When Ti<sub>4</sub>RuCu<sub>3</sub> (P4mm) is calculated with MACE-MPA-0 (machine-learned potential) (remark: without LO-TO splitting), the highest zone-center phonon is 273 cm⁻¹.

When C28H37N3O9 (P1) is calculated with r2SCAN+rVV10 shifted to the HSE06 gap, the onset of direct absorption at 1 per μm is 3.04 eV, the computed onset above band gap is 0.01 eV, the direct absorption at 589 nm is 0.00 per μm and the efficiency of an ideal solar cell 0.5 μm thick by direct absorption is 2.2 %.